First-principles data

Within HSE03, NiCo<sub>4</sub> (I4/m) is found to have a magnetic moment of 8.56 μB per formula unit. Co<sub>2</sub>Pt<sub>3</sub>Ni<sub>4</sub> (C2/m) was studied in HSE12, where its magnetic moment equals 9.47 μB per formula unit. BaBPO<sub>5</sub> (P3<sub>2</sub>21) was studied in r2SCAN0, where its magnetic moment equals 0.00 μB per formula unit. Within r²SCAN, MgNiCu (Cmcm) is found to have a magnetic moment of 0.00 μB per formula unit. Within PBEsol+U, CuCrS2 (R3m) (remark: other calculations of this phase find no net moment) is found to have a magnetic moment of 3.0 μB per formula unit. Within rev-vdW-DF2, TlPbSe<sub>2</sub> (Pmmn) is found to have a magnetic moment of 0.00 μB per formula unit. CoVF8 (P21) was studied in r2SCAN+rVV10, where its magnetic moment equals 0.00 μB per formula unit. Within vdW-DF-cx, CS<sub>2</sub> (P4<sub>2</sub>/nmc) is found to have a magnetic moment of 0.00 μB per formula unit. Na6SrSnO6 (R3) was studied in r2SCAN+rVV10, where its magnetic moment equals 0.00 μB per formula unit. Ti4CoIr (P4/mmm) was studied in r²SCAN (remark: the magnetic order is undecided), where its magnetic moment equals 0.00 μB per formula unit. Within r²SCAN, Ru2FeAl (P4/mmm) is found to have a magnetic moment of 0.00 μB per formula unit. Within r²SCAN, GdRhIn<sub>2</sub> (Cmcm) is found to have a magnetic moment of 7.42 μB per formula unit. RbP<sub>3</sub>O<sub>8</sub> (Pc) was studied in r²SCAN, where its magnetic moment equals 0.00 μB per formula unit. Within r2SCAN+rVV10, Rb<sub>3</sub>TlNd<sub>4</sub>Te<sub>8</sub> (R-3m) (remark: 4f moments left out) is found to have a magnetic moment of 0.00 μB per formula unit. Within r²SCAN, SrV<sub>2</sub>O<sub>6</sub> (C2/m) is found to have a magnetic moment of 0.00 μB per formula unit. Within r2SCAN+rVV10, Ni2VSe3 (P21/m) is found to have a magnetic moment of 0.00 μB per formula unit. Within r²SCAN, Ti<sub>3</sub>CSb (Cmcm) is found to have a magnetic moment of 0.00 μB per formula unit. Within rev-vdW-DF2, MoReSe4 (P-6m2) is found to have a magnetic moment of 0.36 μB per formula unit. Within r2SCAN+rVV10, Fe<sub>2</sub>Ga<sub>2</sub>S<sub>5</sub> (P-3m1) (remark: not the ground state) is found to have a magnetic moment of 8.00 μB per formula unit. LaYRhAl<sub>4</sub>Si<sub>2</sub> (Amm2) was studied in r²SCAN, where its magnetic moment equals 0.00 μB per formula unit. FeH<sub>2</sub>P<sub>3</sub>O<sub>10</sub> (P2<sub>1</sub>/c) was studied in r2SCAN+U, where its magnetic moment equals 0.00 μB per formula unit. Within r²SCAN, Ta<sub>2</sub>IrAl<sub>3</sub> (Cmcm) is found to have a magnetic moment of 0.00 μB per formula unit. Nb2MoO6 (C2/m) was studied in r2SCAN+U, where its magnetic moment equals 2.00 μB per formula unit. Ta11V4 (P42/mnm) was studied in r²SCAN, where its magnetic moment equals 0.00 μB per formula unit. Within r²SCAN, Gd2S3-type Sc2O3 (Pnma) is found to have a magnetic moment of 0.00 μB per formula unit. Within r²SCAN, Ca<sub>2</sub>Hg (Pnma) is found to have a magnetic moment of 0.00 μB per formula unit. Within BLYP, cubic Laves phase ZrFe<sub>2</sub> is found to have a magnetic moment of 3.1 μB per formula unit. CoF<sub>2</sub> (P-31m) was studied in HSE, where its magnetic moment equals 1.00 μB per formula unit. Within r²SCAN, Ti<sub>6</sub>GaC<sub>3</sub> (P2<sub>1</sub>/m) (remark: the magnetic order is undecided) is found to have a magnetic moment of 0.44 μB per formula unit. TaVO<sub>5</sub> (P4/n) was studied in r2SCAN+U+rVV10, where its magnetic moment equals 0.00 μB per formula unit. Within GGA-PBE, BaBe<sub>2</sub>Si<sub>2</sub> (I4/mmm) is found to have a magnetic moment of 0.00 μB per formula unit. Within GGA-PBEsol, VTaO4 (Pnc2) is found to have a magnetic moment of 2.00 μB per formula unit.